First-principles data

crystal; symmetry; system; theory; remark; result
lanthanum ruthenium arsenide (LaRuAs2); #166; -; PET-MAD-S 1.6 (machine-learned potential); without LO-TO splitting; highest Γ-point phonon frequency 191 1/cm
cesium europium bromide (CsEuBr3); #62; (010) facet, terminated by half a plane of CsBr over Br; r2SCAN+rVV10; -; "Cs surface-atom displacement along the outward normal, referenced to the slab center -0.26 angstrom; Br surface-atom displacement along the outward normal, referenced to the slab center 0.07 angstrom"
FeIrS4; P21/c; -; DFT-r2SCAN; -; "iron 3d occupation number per atom 6.9; occupied Fe 3d band centre relative to E_F -2.59 eV; iridium 5d occupation number per atom 7.5; occupied Ir 5d band centre relative to E_F -4.61 eV; sulfur 3p occupation number per atom 4.3; occupied S 3p band centre relative to E_F -5.92 eV"
FePd2Pt5; I4/mmm; -; DFT-r2SCAN; -; "product of resistivity and electron mean free path along the least favourable axis 14.1 ×10⁻¹⁶ Ω m²; transport spin polarisation 4 %"
Ti-Ta-Pd compound Ti4TaPd3; #47; -; DFT-r2SCAN; -; "logarithmic volume derivative of the magnetic moment 1.05; bulk modulus under hydrostatic loading 158 GPa"
Y-Ni-Pt-Ga compound Y2NiPt3Ga4; #115; -; DFT-r2SCAN; -; "EFG V_zz (Y) 4.76 ×10²¹ V/m²; (V_xx − V_yy)/V_zz at the Y site 0.02; EFG V_zz (Ni) -1.92 ×10²¹ V/m²; (V_xx − V_yy)/V_zz at the Ni site 0.00; Ni quadrupolar coupling magnitude 7.51 MHz; highest zero-field quadrupole resonance frequency of the Ni nuclei 3.75 MHz"
Sc-Zr-Ni-Ru compound ScZrNiRu; #47; -; DFT-r2SCAN; -; product of resistivity and electron mean free path along the least favourable axis 11.5 ×10⁻¹⁶ Ω m²
α-NaFeO2-type SrHfN2; #166; -; GW (G₀W₀@r2SCAN); -; "calculated direct gap E_g^dir 1.79 eV; QP weight at the VBM 0.75; Z factor at the conduction band edge 0.80; calculated band gap in the presence of spin-orbit coupling 1.14 eV; calculated lowest direct energy gap with spin–orbit effects 1.73 eV"
CdSnGeAsP; #1; -; r2SCAN+rVV10; -; magnetization M 0.00 μB/atom
GdPt2Si; Pnma; -; DFT-r2SCAN; -; "net magnetization 1.18 T; spin polarization at the Fermi level 19 %"
BiAl2Se4; P4/nnc; -; r2SCAN+rVV10; -; "C11 51.8 GPa; C12 2.7 GPa; C13 11.9 GPa; C33 90.4 GPa; C44 20.2 GPa; C66 14.2 GPa"
B1 MgS; -; lithium substitutional on magnesium, at the defect's most favorable μ limit; r2SCAN with HSE06 band edges; further charges may be stable; "formation energy (charge 0, Fermi level at VBM) 0.97 eV; formation energy (charge -1, Fermi level at VBM) 1.50 eV"
BaPuTi2O6; P4/mmm; -; r2SCAN+U; -; magnetization M 0.60 μB/atom
calcium aluminum selenide (CaAl2Se4); #97; -; DFT-PBEsol; -; V/N 24.4 Å^3/atom
grossite (CaAl4O7); -; temperature: 300, mass of: Ca, mass: 160.0; Boltzmann equation in the hybrid HSE06, with Ca's mass set to 160; -; "relative coherence contribution to the lattice thermal conductivity at 300 K (BTE, HSE06, mass of one element modified) 8.35 %; relative contribution of four-phonon processes to the scattering of heat-carrying modes at 300 K, from the HSE06 Boltzmann transport equation with the atomic mass of one element modified 7.8 %; 50% heat accumulation mean free path Λ_50 at 300 K from the Boltzmann transport equation (HSE06, mass substitution on one element) 28.6 nm; κ_lat(300 K) along the a axis from the BTE with HSE06 force constants and mass substitution on one element 5.90 W/(m·K); b-axis lattice thermal conductivity κ_lat at 300 K with mass substitution on one element (HSE06, phonon BTE) 5.83 W/(m·K); HSE06 phonon thermal conductivity in the c direction at 300 K from the Boltzmann transport equation with the mass of one atomic species changed 8.81 W/(m·K)"
strontium lead hafnium oxide (SrPbHf2O6); #44; -; r2SCAN + SOC; -; "valence-band spin-splitting energy 1 meV; conduction band spin-splitting energy 31 meV; SOC-induced spin-splitting parameter α (conduction band) 0.48 eV Å"
ordered TiGe0.25Si0.75(014) surface; #11; -; DFT-r2SCAN; -; work function 4.41 eV
C10H10FeN4O10; #2; -; r2SCAN+rVV10; -; "fully spin-polarised energy range at the top of the valence band 1.40 eV; E_CBM(opposite spin) − E_CBM 0.01 eV"
Ge3AsO4F3; #146; at a pressure of 8 GPa; DFT-r2SCAN; -; "lattice parameter along the a axis 10.68 angstrom; lattice constant c 4.398 angstrom; ρ_calc 4.743 g/cm³; mean distance to the closest neighbouring atom 1.796 angstrom; minimum distance from As to its nearest neighbors 1.683 angstrom; longest As–neighbour distance in the first coordination sphere 1.688 angstrom"
413 MAX phase AlTi4N3; -; holes; r2SCAN + SOC; The undoped crystal's own electrons and holes change the coefficient by 10 μV/K or more up to 10²¹ per cm³ at 300 K, up to 10²¹ at 600 K and up to 10²¹ at 900 K, and the second set's often at heavier doping and lower temperature too. Those values, of which some even have their sign reversed, hang on the overlap, and on giving electrons and holes the same relaxation time. r2SCAN can close a real gap. HSE06 gives these bands no gap; thermopower S with 1e+21 carriers/cm³ at 300 K 11 μV K⁻¹
V2W4C3N3; #156; -; DFT-HSE06; -; DOS within ~0.4 eV of E_F 0.179 states/eV per atom
Zr-Ga compound Zr3Ga5; #47; -; PET-MAD-S 1.6 (machine-learned potential); -; lowest zone-centre optic mode frequency (negative when imaginary) 83.60 1/cm
V3O2Te4; C2/m; -; r2SCAN+rVV10; -; "ρ_calc 5.42 g/cm³; E_hull (compound itself excluded from the hull) 202 meV/atom; energy of cohesion 4.49 eV per atom; electronic density of states at the Fermi level N(E_F) 0.48 per eV per atom"
potassium terbium yttrium selenide (K2TbYSe4); #10; -; r2SCAN+rVV10 shifted to the HSE06 gap; -; "refractive index at 589 nm normal to the ab plane 2.31; refractive index along the a axis at 589 nm 2.47; refractive index for 589 nm light polarised parallel to the b-axis 2.47"
SnSi6C7; #160; -; DFT-HSE06; -; calculated electronic band gap 1.61 eV
strontium iridium oxide (Sr2Ir2O7); #227; -; DFT-r2SCAN; -; "ε_2^inter(3 eV) 2.5; ε_2^inter(5 eV) 3.2"
W2Fe3Si; P63/mmc; -; DFT-r2SCAN; -; "shear modulus of elasticity 136 GPa; elastic modulus (E) 342 GPa"
yttrium silver arsenide (YAgAs); #194; -; RPA@r2SCAN; -; E_f -0.74 eV per atom
Mg3Zr2TiN6; C2/m; -; DFT-r2SCAN; has imaginary modes; "clamped-ion dielectric permittivity ε(∞) 8.45; RI 2.91; birefringence Δn 0.541; reflectance in the transparent region below the gap 0.238; electronic dipole polarizability 22.3 Å³ per formula unit; maximum polar LO phonon wavenumber 705 1/cm"
Rb2SiAs2; Ibam; (100) surface; DFT-r2SCAN; -; surface energy σ 0.23 J/m2
YAP (YAlO3); -; zirconium substitutional on yttrium; r2SCAN with HSE06 band edges; -; "ε(0/+1) − E_v 5.53 eV; E_c − ε(0/+1) 1.83 eV; ε(-1/0) − E_v 6.39 eV; E_c − ε(-1/0) 0.97 eV; ε(-2/-1) − E_v 7.13 eV; E_c − ε(-2/-1) 0.23 eV"
BaMgBiF; P4/nmm; C on Bi's site; DFT-HSE06; -; "ε(-1/0) − E_v 0.71 eV; E_c − ε(-1/0) 0.79 eV"